{"formula": "NiCsO2", "sg": "Cmcm", "case": "spins ferromagnetic", "xc": "SCAN", "max. atomic spin moment m_s [μ_B]": 0.607}
{"formula": "MgHgS2", "sg": "P3m1", "case": "electrons", "xc": "HSE06+SOC", "maximum S²σ/τ at room temperature [×10¹⁰ W/(m K² s)]": 1.7, "maximum S²σ/τ at 600 K [×10¹⁰ W/(m K² s)]": 4.5, "maximum S²σ/τ at 900 K [×10¹⁰ W/(m K² s)]": 8.1}
{"formula": "HgPb3Sn2Te6", "sg": "C2/m", "xc": "r2SCAN meta-GGA", "density ρ [g/cm³]": 7.687, "avg. NN distance r_NN [angstrom]": 3.156, "lattice parameter a [angstrom]": 19.91, "length of lattice vector b [angstrom]": 4.523, "c-axis lattice parameter [angstrom]": 8.995, "∠(a, c) of the conventional cell [°]": 103.1}
{"formula": "2H-ZnSe", "case": "(11-20) face, outermost layer ZnSe, subsurface ZnSe, from the bulk band edges", "measured": "ZnSe (F-43m): surface ionisation energy = 6.7 eV (approximate)", "xc": "HSE06 hybrid DFT", "valence band maximum below the vacuum level [eV]": 6.2}
{"formula": "HgCu2GeSe2S2", "sg": "Fmm2", "xc": "r2SCAN meta-GGA", "principal component of the electric field gradient at the copper site [×10²¹ V/m²]": 1.97, "electric field gradient asymmetry η at the copper nucleus": 0.22, "magnitude of the Cu quadrupole coupling constant [MHz]": 10.5, "maximum copper nuclear quadrupole resonance (NQR) frequency [MHz]": 5.28, "principal component of the electric field gradient at the germanium site [×10²¹ V/m²]": -0.91}
{"formula": "Sr2RhCu", "sg": "Amm2", "xc": "r2SCAN meta-GGA", "average volume per atom [A^3/atom]": 27}
{"formula": "K2Li4BiSb", "sg": "Pmm2", "xc": "r²SCAN+rVV10", "distance between nearest lithium atoms [angstrom]": 2.79, "Li–Sb nearest-neighbor distance [angstrom]": 2.79, "Li–Bi nearest-neighbor distance [angstrom]": 2.85, "K–Li nearest-neighbor distance [angstrom]": 3.48}
{"formula": "PaNiRbSe3", "sg": "Cmcm", "xc": "r²SCAN+rVV10", "density of states effective mass for electrons [m₀]": 23, "CB effective density of states at room temperature [per cm³]": 2.7e+21, "energy of the next conduction band above the lowest one [eV]": 0.00, "m_h* [m₀]": 3.0, "hole DOS mass m_dh [m₀]": 6.4, "effective density of states in the valence band at room temperature [per cm³]": 4e+20}
{"formula": "Sc2ZrF11", "sg": "Ibam", "xc": "HSE06 hybrid DFT", "computed minimum direct band gap [eV]": 2.78}
{"formula": "stannite CdCu2SiTe4", "sg": "I-42m", "case": "Cd-site In", "xc": "r²SCAN+rVV10 with HSE06 band edges", "emission linewidth at room temperature for hole capture by the 0 charge state [eV]": 0.26}
{"formula": "AuIr3", "sg": "I4/mmm", "xc": "OFR2", "average DOS within approximately ±0.2 eV of the Fermi level [states/eV per atom]": 1.081, "mean Fermi velocity ⟨v_F⟩ [10⁵ m/s]": 3.910}
{"formula": "YAl2", "sg": "Fd-3m", "measured": "C11 = 171 GPa", "xc": "r2SCAN meta-GGA", "single-crystal elastic constant C11 [GPa]": 189, "single-crystal elastic constant C12 [GPa]": 33.7, "single-crystal elastic constant C44 [GPa]": 62.9}
{"formula": "KRbGeS3", "sg": "C2/m", "xc": "r²SCAN+rVV10", "principal component of the electric field gradient at the rubidium site [×10²¹ V/m²]": 3.06, "electric field gradient asymmetry η at the rubidium nucleus": 0.05, "magnitude of the Rb quadrupole coupling constant [MHz]": 9.88, "maximum rubidium nuclear quadrupole resonance (NQR) frequency [MHz]": 4.94, "principal component of the electric field gradient at the potassium site [×10²¹ V/m²]": -0.89, "electric field gradient asymmetry η at the potassium nucleus": 0.95}
{"formula": "Pm-3m SrTiO3(110) on R-3m SrCN2(01-12)", "xc": "r²SCAN+rVV10", "work of separation W_sep [J m⁻²]": 1.31, "shortest interatomic distance across the interface [angstrom]": 2.21, "interface dipole potential step ΔV [eV]": 1.48}
{"formula": "Gd3AlCrS7", "sg": "P1", "xc": "HSE06 hybrid DFT", "computed minimum direct band gap [eV]": 1.93}
{"formula": "ZnPt4Ba2Sb3", "sg": "P-4m2", "xc": "r2SCAN meta-GGA", "magnitude of the Zn quadrupole coupling constant [MHz]": 11.6, "maximum zinc nuclear quadrupole resonance (NQR) frequency [MHz]": 3.47}